Calculated properties

Compound, Symmetry, Functional, Hole-band spin splitting [meV], Valence-band spin-splitting coefficient α [eV Å], Conduction-band spin splitting Δc [meV], Spin-splitting coefficient α for conduction electrons [eV Å]
Rb8I3BrCl4, R-3m, r2SCAN + SOC, 0.00, 0.00, 0.00, 0.00